Simulation summary

| compound | space group | method | result |
|---|---|---|---|
| Ce1 Cl1 H1 I1 | P63mc | r2SCAN+rVV10 | mean Bader charge (Ce) 1.88 e; mean Bader charge (H) -0.60 e; mean Bader charge (I) -0.57 e; mean Bader charge (Cl) -0.72 e |
| Ir2 U1 Zn20 | Fd-3m | r2SCAN | mean Bader charge (U) 1.24 e; mean Bader charge (Ir) -1.31 e; mean Bader charge (Zn) 0.07 e |
| NiMn2S4 | Fd-3m | r2SCAN | mean Bader charge (Ni) 0.65 e; mean Bader charge (Mn) 1.32 e; mean Bader charge (S) -0.82 e |
| CuScSe2 | P21/c | r2SCAN | mean Bader charge (Cu) 0.42 e; mean Bader charge (Sc) 1.77 e; mean Bader charge (Se) -1.09 e |
| ZnInGaS4 | I-4 | r2SCAN | mean Bader charge (Zn) 0.96 e; mean Bader charge (In) 1.36 e; mean Bader charge (Ga) 1.32 e; mean Bader charge (S) -0.91 e |
| Ac1 Br1 O8 Re2 | C2/m | r2SCAN | mean Bader charge (Ac) 2.43 e; mean Bader charge (Re) 2.97 e; mean Bader charge (O) -0.96 e; mean Bader charge (Br) -0.71 e |
| K3 O14 V5 | P31m | r2SCAN | mean Bader charge (K) 0.90 e; mean Bader charge (V) 2.29 e; mean Bader charge (O) -1.01 e |
| C12H11N5O | P21 | r2SCAN+rVV10 | mean Bader charge (C) 0.39 e; mean Bader charge (H) 0.17 e; mean Bader charge (O) -0.68 e; mean Bader charge (N) -1.19 e |
| Ca3Zn11 | Immm | r2SCAN | mean Bader charge (Ca) 1.36 e; mean Bader charge (Zn) -0.37 e |
| CsCuZrSeS2 | Cmcm | r2SCAN+rVV10 | mean Bader charge (Cs) 0.81 e; mean Bader charge (Cu) 0.40 e; mean Bader charge (Zr) 2.13 e; mean Bader charge (Se) -1.01 e; mean Bader charge (S) -1.16 e |
| Ni4 Ta1 Ti1 | P4/mmm | r2SCAN | mean Bader charge (Ti) 1.41 e; mean Bader charge (Ta) 1.27 e; mean Bader charge (Ni) -0.67 e |
| O5 Ti1 U1 | C2/c | r2SCAN | mean Bader charge (U) 3.07 e; mean Bader charge (Ti) 2.38 e; mean Bader charge (O) -1.09 e |
| PtAl2 | Pnma | r2SCAN | mean Bader charge (Pt) -3.86 e; mean Bader charge (Al) 1.93 e |
| Rb3TaH8 | C2/c | r2SCAN | mean Bader charge (Rb) 0.82 e; mean Bader charge (Ta) 2.07 e; mean Bader charge (H) -0.56 e |
| Cl6 Cs1 H1 Tc1 | Cm | r2SCAN+rVV10 | mean Bader charge (Cs) 0.89 e; mean Bader charge (Tc) 1.71 e; mean Bader charge (H) 0.42 e; mean Bader charge (Cl) -0.50 e |
| B2 Nb2 Ru5 Sb1 | P4/mbm | r2SCAN | mean Bader charge (Nb) 1.34 e; mean Bader charge (Ru) -0.51 e; mean Bader charge (B) -0.25 e; mean Bader charge (Sb) 0.39 e |